Within r2SCAN, a neutral Ge vacancy (site 3 of 4) in SnSi7Ge8 in No. 38 (32-atom supercell, referenced to the pure elements) is found to have a formation energy of 2.81 eV. Within r2SCAN, ZnAu2Rh in No. 123 is found to have a Rh 4d projected DOS at the Fermi level (states/eV per Rh atom) of 1.19, an Au 5d projected DOS at the Fermi level (states/eV per Au atom) of 0.16 and a Zn 3d projected DOS at the Fermi level (states/eV per Zn atom) of 0.008. Within EAM (force field), TaW5 in Cmmm is found to have a minimum optical phonon frequency ω_min at the Γ point (imaginary modes negative) of 122.7 1/cm. WZr2Si2 in No. 127 was studied in PET-MAD-S 1.6 (machine-learned potential), where its E_form equals -0.78 eV/atom. SnZnY in No. 194 was studied in r2SCAN, where its stiffness matrix element C11 equals 151 GPa, its stiffness matrix element C12 equals 47.3 GPa, its stiffness matrix element C13 equals 44.1 GPa, its stiffness matrix element C33 equals 87.0 GPa and its stiffness matrix element C44 equals 58.6 GPa. Within r2SCAN, WAg3O3F3 in No. 146 is found to have an average electron effective mass of 0.65 m_0. Within r2SCAN, NbVWRu in F-43m is found to have a shortest Nb–Ru distance of 2.70 Å, a shortest Nb–W distance of 2.70 Å and a shortest V–W distance of 2.70 Å. MnHfV2O6 in P1 was studied in r2SCAN+U shifted to the HSE06 gap, where its computed E_onset − E_g equals 0.03 eV, its threshold energy for direct absorption of 10 per micrometer equals 2.77 eV, its α_direct at λ = 589 nm equals 0.00 per μm and its limiting efficiency of a 0.5-micrometre-thick solar cell based on the direct absorption spectrum equals 11.1 %.